Calculated properties

Formula; Space group; Method; Luminous transmittance in daylight (10 nm film) [%]; Localised surface plasmon Q factor (−ε1/ε2) for 633 nm light; Power reflection coefficient at 633 nm [%]; Difference in %R between polarizations (λ = 633 nm) [points]; a* − b*
Hg2Ge2As3P; C2; r2SCAN+rVV10; 33; 0.00; 44; 5; 7.6